DFT results

According to r2SCAN + spin-orbit coupling, hole carriers in sodium lutetium sulfide (R-3m) has a highest power factor normalised by the relaxation time at room temperature with a Seebeck coefficient of magnitude no less than 100 microvolts per K of 9.3 ×10¹⁰ W/(m K² s).

At the r2SCAN + spin-orbit coupling level, conduction-band electrons in Cu2P7 (C2/m) (remark: The undoped crystal's own electrons and holes change the coefficient by 10 μV/K or more up to 10¹⁹ per cm³ at 900 K, and the second set's often at heavier doping and lower temperature too. Those values hang on the gap, and on giving electrons and holes the same relaxation time. r2SCAN usually makes a gap too narrow) shows a peak thermoelectric power factor per relaxation time at room temperature of 8.9 ×10¹⁰ W/(m K² s) and a peak thermoelectric power factor per relaxation time at 600 K of 20 ×10¹⁰ W/(m K² s).

At the r2SCAN + spin-orbit coupling level, conduction-band electrons in BaPt(PO4)2 (C2/m) shows a peak thermoelectric power factor per relaxation time at room temperature of 20 ×10¹⁰ W/(m K² s), a peak thermoelectric power factor per relaxation time at 600 K of 32 ×10¹⁰ W/(m K² s) and a peak thermoelectric power factor per relaxation time at 900 K of 36 ×10¹⁰ W/(m K² s).

At the HSE06 + spin-orbit coupling level, holes in BaSrCu2Se2F2 (P4mm) shows a peak thermoelectric power factor per relaxation time at room temperature of 8.7 ×10¹⁰ W/(m K² s), a peak thermoelectric power factor per relaxation time at 600 K of 24 ×10¹⁰ W/(m K² s) and a peak thermoelectric power factor per relaxation time at 900 K of 37 ×10¹⁰ W/(m K² s).

At the r2SCAN + spin-orbit coupling level, conduction-band electrons in Cd2TeS (P-4m2) shows a peak thermoelectric power factor per relaxation time at room temperature of 1.3 ×10¹⁰ W/(m K² s), a peak thermoelectric power factor per relaxation time at 600 K of 3.6 ×10¹⁰ W/(m K² s) and a peak thermoelectric power factor per relaxation time at 900 K of 6.6 ×10¹⁰ W/(m K² s).

At the HSE06 + spin-orbit coupling level, hole carriers in trisilver arsenate (R3c) shows a peak thermoelectric power factor per relaxation time at room temperature of 17 ×10¹⁰ W/(m K² s), a peak thermoelectric power factor per relaxation time at 600 K of 24 ×10¹⁰ W/(m K² s) and a peak thermoelectric power factor per relaxation time at 900 K of 25 ×10¹⁰ W/(m K² s).

At the r2SCAN + spin-orbit coupling level, conduction-band electrons in titanium disulphide (P6_3mc) (remark: The undoped crystal's own electrons and holes change the coefficient by 10 μV/K or more up to 10¹⁹ per cm³ at 300 K, up to 10²⁰ at 600 K and up to 10²¹ at 900 K, and the second set's often at heavier doping and lower temperature too. Those values, of which some even have their sign reversed, hang on the gap, and on giving electrons and holes the same relaxation time. r2SCAN usually makes a gap too narrow. HSE06 gives these bands a gap of 0.68 eV) shows a peak thermoelectric power factor per relaxation time at room temperature of 45 ×10¹⁰ W/(m K² s), a peak thermoelectric power factor per relaxation time at 600 K of 86 ×10¹⁰ W/(m K² s) and a peak thermoelectric power factor per relaxation time at 900 K of 110 ×10¹⁰ W/(m K² s).

At the r2SCAN + spin-orbit coupling level, holes in Hg3BeSe4 (I-42m) (remark: The undoped crystal's own electrons and holes change the coefficient by 10 μV/K or more up to 10¹⁹ per cm³ at 600 K and up to 10¹⁹ at 900 K, and the second set's often at heavier doping and lower temperature too. Those values, of which some even have their sign reversed, hang on the gap, and on giving electrons and holes the same relaxation time. r2SCAN usually makes a gap too narrow. HSE06 gives these bands a gap of 0.71 eV) shows a highest power factor normalised by the relaxation time at room temperature with a Seebeck coefficient of magnitude no less than 100 microvolts per K of 6.6 ×10¹⁰ W/(m K² s).

At the HSE06 + spin-orbit coupling level, hole carriers in magnesium chloroaluminate (C2/c) (remark: The holes are so heavy that they may hop rather than move in bands, which the calculation assumes) shows a peak thermoelectric power factor per relaxation time at room temperature of 6.0 ×10¹⁰ W/(m K² s), a peak thermoelectric power factor per relaxation time at 600 K of 6.0 ×10¹⁰ W/(m K² s) and a peak thermoelectric power factor per relaxation time at 900 K of 5.5 ×10¹⁰ W/(m K² s).

According to r2SCAN + spin-orbit coupling, hole carriers in PZT 75/25 (I4mm) has a peak thermoelectric power factor per relaxation time at room temperature of 7.1 ×10¹⁰ W/(m K² s), a peak thermoelectric power factor per relaxation time at 600 K of 18 ×10¹⁰ W/(m K² s) and a peak thermoelectric power factor per relaxation time at 900 K of 31 ×10¹⁰ W/(m K² s).

At the HSE06 + spin-orbit coupling level, hole carriers in In7GaP8 (F-43m) shows a highest power factor normalised by the relaxation time at room temperature with a Seebeck coefficient of magnitude no less than 100 microvolts per K of 13 ×10¹⁰ W/(m K² s).

According to r2SCAN + spin-orbit coupling, hole carriers in SrSbSe2F (P4/nmm) (remark: The undoped crystal's own electrons and holes change the coefficient by 10 μV/K or more up to 10¹⁹ per cm³ at 300 K, up to 10¹⁹ at 600 K and up to 10²⁰ at 900 K, and the second set's often at heavier doping and lower temperature too. Those values, of which some even have their sign reversed, hang on the gap, and on giving electrons and holes the same relaxation time. r2SCAN usually makes a gap too narrow. HSE06 gives these bands a gap of 0.06 eV) has a peak thermoelectric power factor per relaxation time at room temperature of 5.6 ×10¹⁰ W/(m K² s), a peak thermoelectric power factor per relaxation time at 600 K of 28 ×10¹⁰ W/(m K² s) and a peak thermoelectric power factor per relaxation time at 900 K of 62 ×10¹⁰ W/(m K² s).

At the r2SCAN + spin-orbit coupling level, conduction-band electrons in SnGe(PO4)2 (C2/m) shows a peak thermoelectric power factor per relaxation time at room temperature of 21 ×10¹⁰ W/(m K² s), a peak thermoelectric power factor per relaxation time at 600 K of 39 ×10¹⁰ W/(m K² s) and a peak thermoelectric power factor per relaxation time at 900 K of 45 ×10¹⁰ W/(m K² s).

According to r2SCAN + spin-orbit coupling, holes in ZnBe3O4 (I-42m) has a peak thermoelectric power factor per relaxation time at room temperature of 23 ×10¹⁰ W/(m K² s), a peak thermoelectric power factor per relaxation time at 600 K of 57 ×10¹⁰ W/(m K² s) and a peak thermoelectric power factor per relaxation time at 900 K of 72 ×10¹⁰ W/(m K² s).

At the r2SCAN + spin-orbit coupling level, hole carriers in RhSnS (P2_1/c) (remark: The undoped crystal's own electrons and holes change the coefficient by 10 μV/K or more up to 10¹⁸ per cm³ at 300 K, up to 10¹⁹ at 600 K and up to 10²⁰ at 900 K, and the second set's often at heavier doping and lower temperature too. Those values hang on the gap, and on giving electrons and holes the same relaxation time. r2SCAN usually makes a gap too narrow. HSE06 gives these bands a gap of 0.53 eV) shows a peak thermoelectric power factor per relaxation time at room temperature of 13 ×10¹⁰ W/(m K² s), a peak thermoelectric power factor per relaxation time at 600 K of 32 ×10¹⁰ W/(m K² s) and a peak thermoelectric power factor per relaxation time at 900 K of 47 ×10¹⁰ W/(m K² s).

At the HSE06 + spin-orbit coupling level, hole carriers in AlSiSe (R-3m) shows a highest power factor normalised by the relaxation time at room temperature with a Seebeck coefficient of magnitude no less than 100 microvolts per K of 6.8 ×10¹⁰ W/(m K² s) and a highest power factor normalised by the relaxation time at 600 K with a Seebeck coefficient of magnitude no less than 100 microvolts per K of 21 ×10¹⁰ W/(m K² s).